Measured properties

composition	Sommerfeld coefficient (experimental) [mJ/(mol K²)]
Ti0.25Nb0.75	10
Ni (approximate, below 5 K)	7.3
Sc	11
V	9.6
CeIrIn5 (P4/mmm, HoCoGa5 type)	700
Pd	9.5
Cr2GeC (MAX phase)	26
C36Rb	7.1
YCo3B2	14
YbCu2Si2 (I4/mmm, ThCr2Si2 type, low temperature)	150
Co0.86Zr0.14 (amorphous)	5.3
Fe1.05Se0.2Te0.8	57
Ru	2.8
Mo	1.8
NdS	3.6
Os (hexagonal)	2.7
Tl (low-temperature linear term, rough value)	1.5
CrBe12	1.8
USnNi (F-43m, MgAgAs type)	28
CeCoIn5 (P4/mmm, HoCoGa5 type, C/T in normal state near Hc2 = 49.5 kOe, non-Fermi liquid, 0.2 K)	1070
Tl (hcp)	1.5
YbCo2Zn20 (Fd-3m, CeCr2Al20 type)	8050
In (tetragonal)	1.7
CaFe4Sb12 (Im-3, filled skutterudite, C/T extrapolated to 0 K)	118